Simulation summary

According to PBEsol+DMFT, PdAu6Ga [I4/mmm, tetragonal] has a largest lasting moment of a d shell in the paramagnet of 0.012 μB, a largest instantaneous moment of a d shell of 0.659 μB and a mass enhancement of the quasiparticles of 1.004.

At the r²SCAN+rVV10 level, Ba6N2Te3 [R-3c, rhombohedral] (at T = 300 K) shows a lattice thermal conductivity within one 100 nm grain (a) of 0.64 W/(m K), a lattice thermal conductivity within one 100 nm grain (b) of 0.64 W/(m K) and a lattice thermal conductivity within one 100 nm grain (c) of 0.97 W/(m K).

According to DFT-r2SCAN, HoYO2(O2) [Cm, monoclinic] (remark: 4f levels left out) has a calculated band gap of 4.37 eV.

According to PET-MAD-S 1.6 (machine-learned potential), RbLi5H4At2 [C222, orthorhombic] has a lowest optical phonon at the zone centre (negative if imaginary) of -258.1 cm⁻¹.

According to r²SCAN+U+rVV10, C14H28CoN2O12 [P-1, triclinic] has an energy above hull of 95 meV/atom and a density of 1.62 g/cm³.

At the DFT-HSE06 level, Cs2WSCl5 [I4mm, tetragonal] shows a sizes of the largest moments within atomic spheres (W) of 0.58 μB.

At the rVV10 level, C7H11NO5 [P-1, triclinic] (-2% uniaxial strain parallel to [010]) shows an energy relative to the unstrained cell of 0.197 meV/atom and a uniaxial stress, positive in tension of -0.342 GPa.

At the DFT-HSE06 level, indium substituting for cadmium in Cd3SiO5 (cadmium oxyorthosilicate) [P4/nmm, tetragonal] (2c lattice site at (0.25, 0.25, 0.46) in reduced coordinates) (remark: further charges may be stable) shows a transition level above valence band (+1/0) of 2.50 eV and a transition level below conduction band (+1/0) of 0.02 eV.

According to DFT-r2SCAN, BeMgO2 [I-42d] has an elastic Debye temperature of 801.8 K.

According to r²SCAN+rVV10, an ultrathin sheet of PbMnBr4 [P2/m, monoclinic] (number of layers: 2) has a cleavage energy of 0.20 J/m².

At the DFT-r2SCAN level, ScZrTc4 [P6_3mc, hexagonal] shows a shear modulus of 38 GPa and a Young's modulus of 108 GPa.

At the DFT-r2SCAN level, Na2SeO4 [Fddd] shows a bulk over shear modulus of 1.91, a longitudinal sound speed of 4.76 km/s, a transverse sound speed of 2.64 km/s, a mean sound speed of 2.94 km/s, a Debye temperature of 366 K and a minimum lattice thermal conductivity of 0.97 W/(m K).

According to HSE06 + spin-orbit coupling, holes in LaMoN3 [R3c] has a highest power factor over relaxation time (300 K) of 15 ×10¹⁰ W/(m K² s), a highest power factor over relaxation time (600 K) of 47 ×10¹⁰ W/(m K² s) and a highest power factor over relaxation time (900 K) of 71 ×10¹⁰ W/(m K² s).

According to r²SCAN + spin-orbit coupling, C2H8N2 [P21/c] has a valence spin splitting of 0.00 meV, a valence spin splitting coefficient α of 0.00 eV Å, a conduction spin splitting of 0.00 meV and a conduction spin splitting coefficient α of 0.00 eV Å.

According to DFT-r2SCAN, Y(CN2)F [P2_1/m, monoclinic] has an energy above hull of 12 meV/atom, a cohesive energy of 6.31 eV/atom and a density of 4.04 g/cm³.

At the DFT-PBEsol level, Al3As2Sb [P3m1, trigonal] shows a calculated smallest direct gap of 0.358 eV.

At the DFT-r2SCAN level, Mn5Ga [Cmmm] shows a bulk modulus of 83 GPa.

At the DFT-r2SCAN level, NpPtPH [P3m1, trigonal] shows an electrons per atom (filled shells, Np 6d) of 2.3, an electrons per atom (filled shells, Np 5f) of 4.2, a band centre from the Fermi level (filled shells, Np 5f) of -0.74 eV, an electrons per atom (filled shells, Pt 5d) of 8.8, a band centre from the Fermi level (filled shells, Pt 5d) of -4.31 eV and an electrons per atom (filled shells, P 3p) of 3.6.

At the DFT-HSE06 level, Rb2Cs2OBr2 [I4/mmm, tetragonal] shows a calculated band gap of 1.49 eV.

At the r²SCAN+rVV10 level, BaNbO3(111) deposited on Sb(0001) shows a work of separation of 1.78 J/m², a shortest distance across of 2.84 Å and a contact potential of -0.15 eV.

According to r²SCAN+rVV10 with HSE06 band edges, a BaSrTi2O6(110) [perovskite (100)]/BaSnO3(100) stack has a valence offset (film less substrate) of 0.494 eV and a conduction offset (film less substrate) of 1.21 eV.

According to DFT-HSE06, Cs2AgYCl6 [Fm-3m, cubic] has a calculated least direct gap of 5.71 eV and a calculated band gap with spin-orbit coupling of 5.37 eV.

At the DFT-r2SCAN level, La2Cr2C3 [C2/m, monoclinic] shows a formation energy of -0.22 eV per atom.

At the r²SCAN+rVV10 level, CaInSe2 [P4/mmm, tetragonal] shows a permittivity at 633 nm (ε1) of 4.5 and a permittivity at 633 nm (ε2) of 0.26.